r2SCAN+rVV10 gives AcBr$_3$ (space group P6$_3$/m) a conduction-band density-of-states effective mass of 0.75 m_e, a N$_C$ (300 K) of 1.6e+19 cm⁻³, an energy separation between the two lowest conduction bands of 0.54 eV, a hole eff. mass of 2.2 m_e, a hole DOS mass m$_{dh}$ of 6.2 m_e and an effective valence band density of states (300 K) of 3.9e+20 cm⁻³.
r2SCAN predicts that Na2Gd2Ti3O10 (space group I4/mmm) has a conduction-band density-of-states effective mass of 1.3 m_e, a N$_C$ (300 K) of 3.6e+19 cm⁻³, a separation between the lowest conduction band and the next one of the same spin of 0.06 eV, a hole eff. mass of 2.7 m_e, a hole DOS mass m$_{dh}$ of 5.3 m_e and an effective valence band density of states (300 K) of 3e+20 cm⁻³.
r2SCAN predicts that La$_2$OS$_2$ (space group P2$_1$/c) has a conduction-band density-of-states effective mass of 3.7 m_e, a N$_C$ (300 K) of 1.8e+20 cm⁻³, an energy separation between the two lowest conduction bands of 0.00 eV, a hole eff. mass of 1.5 m_e, a hole DOS mass m$_{dh}$ of 2.6 m_e and an effective valence band density of states (300 K) of 1e+20 cm⁻³.
r2SCAN+rVV10 gives Br$_5$LaPu (space group P2$_1$/m) a conduction-band density-of-states effective mass of 3.8 m_e, a N$_C$ (300 K) of 1.8e+20 cm⁻³, a separation between the lowest conduction band and the next one of the same spin of 0.00 eV, an energy separation to the opposite-spin conduction band minimum of 0.42 eV, a hole eff. mass of 11 m_e and a hole DOS mass m$_{dh}$ of 6.3 m_e.
r2SCAN+rVV10 gives KLuGeSe3 (space group P21/m) a conduction-band density-of-states effective mass of 1.3 m_e, a N$_C$ (300 K) of 3.8e+19 cm⁻³, an energy separation between the two lowest conduction bands of 0.80 eV, a hole eff. mass of 0.85 m_e, a hole DOS mass m$_{dh}$ of 2.3 m_e and an effective valence band density of states (300 K) of 9e+19 cm⁻³.
r2SCAN+U+rVV10 predicts that FeH$_4$NO$_8$S$_2$ (space group R3) has a conduction-band density-of-states effective mass of 20 m_e, a N$_C$ (300 K) of 2.2e+21 cm⁻³, a separation between the lowest conduction band and the next one of the same spin of 0.01 eV, a hole eff. mass of 5.4 m_e, a hole DOS mass m$_{dh}$ of 5.7 m_e and an effective valence band density of states (300 K) of 3.5e+20 cm⁻³.
r2SCAN+U+rVV10 gives WSe6ICl6 (space group P-1) a conduction-band density-of-states effective mass of 2.1 m_e, a N$_C$ (300 K) of 7.4e+19 cm⁻³, a separation between the lowest conduction band and the next one of the same spin of 0.06 eV, an energy separation to the opposite-spin conduction band minimum of 0.30 eV, a hole eff. mass of 2.6 m_e and a hole DOS mass m$_{dh}$ of 3.5 m_e.
r2SCAN+rVV10 gives C$_{16}$H$_{19}$NO$_4$ (space group P2$_1$) a conduction-band density-of-states effective mass of 14 m_e, a N$_C$ (300 K) of 1.4e+21 cm⁻³, an energy separation between the two lowest conduction bands of 0.00 eV, a hole eff. mass of 39 m_e, a hole DOS mass m$_{dh}$ of 14 m_e and an effective valence band density of states (300 K) of 1.4e+21 cm⁻³.
r2SCAN+rVV10 predicts that I$_3$K$_3$O$_2$Rb$_4$ (space group Immm) has a conduction-band density-of-states effective mass of 0.35 m_e, a N$_C$ (300 K) of 5.3e+18 cm⁻³, an energy separation between the two lowest conduction bands of 0.64 eV, a hole eff. mass of 1.5 m_e, a hole DOS mass m$_{dh}$ of 3.4 m_e and an effective valence band density of states (300 K) of 1.5e+20 cm⁻³.
r2SCAN+rVV10 predicts that AgCl$_5$CsY (space group C2/c) has a conduction-band density-of-states effective mass of 0.68 m_e, a N$_C$ (300 K) of 1.4e+19 cm⁻³, an energy separation between the two lowest conduction bands of 0.52 eV, a hole eff. mass of 2.6 m_e, a hole DOS mass m$_{dh}$ of 2.3 m_e and an effective valence band density of states (300 K) of 8.6e+19 cm⁻³.
r2SCAN predicts that ordered Mg$_{0.5}$Cd$_{0.5}$NpO$_4$ (space group Cmmm) has a conduction-band density-of-states effective mass of 5.2 m_e, a N$_C$ (300 K) of 3e+20 cm⁻³, a separation between the lowest conduction band and the next one of the same spin of 0.00 eV, a hole eff. mass of 40 m_e, a hole DOS mass m$_{dh}$ of 20 m_e and an effective valence band density of states (300 K) of 2.3e+21 cm⁻³.
r2SCAN gives O$_{12}$Rb$_2$TcU$_3$ (space group R$\bar{3}$m) a conduction-band density-of-states effective mass of 7.3 m_e, a N$_C$ (300 K) of 5e+20 cm⁻³, a separation between the lowest conduction band and the next one of the same spin of 0.03 eV, an energy separation to the opposite-spin conduction band minimum of 0.04 eV, a hole eff. mass of 2.1 m_e and a hole DOS mass m$_{dh}$ of 2.5 m_e.
r2SCAN+U predicts that LiCoInF6 (space group P42nm) has a conduction-band density-of-states effective mass of 0.59 m_e, a N$_C$ (300 K) of 1.1e+19 cm⁻³, a separation between the lowest conduction band and the next one of the same spin of 0.46 eV, a hole DOS mass m$_{dh}$ of 31 m_e, an effective valence band density of states (300 K) of 4.3e+21 cm⁻³ and an energy separation to the next valence band of the same spin of 0.00 eV.
r2SCAN gives MgN$_2$V (space group P2/c) a conduction-band density-of-states effective mass of 1.8 m_e, a N$_C$ (300 K) of 6.1e+19 cm⁻³, a separation between the lowest conduction band and the next one of the same spin of 0.14 eV, a hole eff. mass of 1.1 m_e, a hole DOS mass m$_{dh}$ of 1.4 m_e and an effective valence band density of states (300 K) of 4.4e+19 cm⁻³.
r2SCAN predicts that CePaO4 (space group R-3m) has a conduction-band density-of-states effective mass of 15 m_e, a N$_C$ (300 K) of 1.4e+21 cm⁻³, a separation between the lowest conduction band and the next one of the same spin of 0.00 eV, a hole eff. mass of 24 m_e, a hole DOS mass m$_{dh}$ of 23 m_e and an effective valence band density of states (300 K) of 2.7e+21 cm⁻³.
r2SCAN predicts that Bi$_4$CaO$_{13}$Si$_3$ (space group P6$_3$) has a conduction-band density-of-states effective mass of 4.6 m_e, a N$_C$ (300 K) of 2.5e+20 cm⁻³, an energy separation between the two lowest conduction bands of 0.00 eV, a hole eff. mass of 2.3 m_e, a hole DOS mass m$_{dh}$ of 7.0 m_e and an effective valence band density of states (300 K) of 4.7e+20 cm⁻³.